Simulation summary

Within MACE-MPA-0 (machine-learned potential), Fe₃Co₃Ni (Fmm2) is found to have a shear modulus (Hill average) of 53.24 GPa, a Young's modulus (Hill average) of 146.6 GPa, a Poisson's ratio (Hill average) of 0.377, a longitudinal speed of sound in a polycrystal of 5.686 km/s, a transverse speed of sound in a polycrystal of 2.529 km/s and an elastic Debye temperature of 376.6 K.
KTlTe2 (I4/mcm) was studied in PET-OMAD-S+D3(BJ) (machine-learned potential), where its shear modulus (Hill average) equals 14.68 GPa, its Young's modulus (Hill average) equals 36.62 GPa, its elastic constant C11 equals 38.45 GPa, its elastic constant C12 equals 14.52 GPa, its elastic constant C13 equals 16.70 GPa and its elastic constant C33 equals 46.19 GPa.
Within PBEsol, RbK₄CuO₂S (P4/mmm) is found to have a shear modulus (Hill average) of 12.10 GPa, a Young's modulus (Hill average) of 31.60 GPa, an elastic constant C11 of 50.34 GPa, an elastic constant C12 of 8.78 GPa and an elastic constant C13 of 15.64 GPa.
Within MACE-MPA-0 (machine-learned potential), Nb2Se5 (C2/m) (remark: doubtful: it relaxed to a cell whose proportions differ from the given one's by over 8%) is found to have a shear modulus (Hill average) of 9.07 GPa, a Young's modulus (Hill average) of 23.65 GPa, a Poisson's ratio (Hill average) of 0.303, a longitudinal speed of sound in a polycrystal of 2.870 km/s, a transverse speed of sound in a polycrystal of 1.525 km/s and an elastic Debye temperature of 154.6 K.
Within MACE-MPA-0 (machine-learned potential), LiZrPdIn (P4/nmm) is found to have a shear modulus (Hill average) of 25.11 GPa, a Young's modulus (Hill average) of 67.01 GPa, an elastic constant C11 of 121.5 GPa, an elastic constant C12 of 19.12 GPa, an elastic constant C13 of 55.08 GPa and an elastic constant C33 of 110.4 GPa.
Within PET-MAD-S 1.6 (machine-learned potential), Pt₄Cu₃ (R3) is found to have a shear modulus (Hill average) of 47.03 GPa, a Young's modulus (Hill average) of 130.5 GPa, an elastic constant C11 of 267.4 GPa, an elastic constant C12 of 164.0 GPa, an elastic constant C13 of 152.6 GPa and an elastic constant C33 of 273.9 GPa.
Within PBEsol, Ba3La4O9 (R-3) is found to have a shear modulus (Hill average) of 30.36 GPa, a Young's modulus (Hill average) of 82.37 GPa, an elastic constant C11 of 143.3 GPa, an elastic constant C12 of 78.29 GPa and an elastic constant C13 of 64.41 GPa.
Within PET-OMat-S (machine-learned potential), Ti₃W₅ (Cmmm) is found to have a shear modulus (Hill average) of 31.91 GPa, a Young's modulus (Hill average) of 90.96 GPa, a Poisson's ratio (Hill average) of 0.425, a longitudinal speed of sound in a polycrystal of 4.226 km/s, a transverse speed of sound in a polycrystal of 1.524 km/s and an elastic Debye temperature of 204.3 K.
Within HSE06, Nb₂Ni₂SiGe (Imma) is found to have a shear modulus (Hill average) of 87.74 GPa, a Young's modulus (Hill average) of 231.4 GPa, a highest zone-centre vibration of the computed cell of 400.9 cm⁻¹, an energy of mixing from NbNiSi and NbNiGe in the P4/nmm structure of 3.256 meV/atom, a Poisson's ratio (Hill average) of 0.319 and a longitudinal speed of sound in a polycrystal of 6.366 km/s.
Within PET-OMat-S (machine-learned potential), pentacopper silicide (Cu₅Si) (P-62m) is found to have a shear modulus (Hill average) of 46.58 GPa, a Young's modulus (Hill average) of 125.9 GPa, an elastic constant C11 of 200.2 GPa, an elastic constant C12 of 127.0 GPa, an elastic constant C13 of 94.08 GPa and an elastic constant C33 of 239.0 GPa.
Within SevenNet-l3i5 (machine-learned potential), SiW₂AlC₂ (P6₃/mmc) is found to have a shear modulus (Hill average) of 33.00 GPa, a Young's modulus (Hill average) of 95.25 GPa, an elastic constant C11 of 356.3 GPa, an elastic constant C12 of 328.7 GPa, an elastic constant C13 of 197.8 GPa and an elastic constant C33 of 370.0 GPa.
Within PET-OMat-S (machine-learned potential), Ta₃In (P4/mmm) is found to have a shear modulus (Hill average) of 54.79 GPa, a Young's modulus (Hill average) of 146.5 GPa, an elastic constant C11 of 193.5 GPa, an elastic constant C12 of 129.4 GPa, an elastic constant C13 of 133.4 GPa and an elastic constant C33 of 170.9 GPa.
Within LDA, In₃PAsSb (P3m1) is found to have a shear modulus (Hill average) of 25.48 GPa, a Young's modulus (Hill average) of 66.64 GPa, an elastic constant C11 of 95.09 GPa, an elastic constant C12 of 42.59 GPa, an elastic constant C13 of 33.95 GPa and an elastic constant C33 of 108.4 GPa.
CuCdHgAs2O8 (P1) was studied in SevenNet-l3i5 (machine-learned potential), where its shear modulus (Hill average) equals 17.75 GPa, its Young's modulus (Hill average) equals 47.59 GPa, its highest zone-centre vibration of the computed cell equals 802.1 cm⁻¹, its Poisson's ratio (Hill average) equals 0.341, its longitudinal speed of sound in a polycrystal equals 3.611 km/s and its transverse speed of sound in a polycrystal equals 1.775 km/s.
Within r2SCAN, Mg₃CdN₂O (P4/mmm) is found to have a shear modulus (Hill average) of 62.61 GPa, a Young's modulus (Hill average) of 160.7 GPa, an elastic constant C11 of 244.3 GPa, an elastic constant C12 of 33.06 GPa, an elastic constant C13 of 62.75 GPa and an elastic constant C33 of 322.1 GPa.
Within SevenNet-0 (machine-learned potential), V₄Mn₇NiGa₄ (P-43m) is found to have a shear modulus (Hill average) of 35.80 GPa, a Young's modulus (Hill average) of 100.1 GPa, a highest zone-centre vibration of the computed cell of 257.7 cm⁻¹, an energy of mixing from VMn2Ga and VNi2Ga in the Fm-3m structure of -15.22 meV/atom, a Poisson's ratio (Hill average) of 0.398 and a longitudinal speed of sound in a polycrystal of 5.189 km/s.